Simulation summary

With RPA@r2SCAN, we obtain for B₄As₃P (space group P4̄3m) a mixing energy relative to BP and BAs in the F4̄3m structure of 16.11 meV atom⁻¹.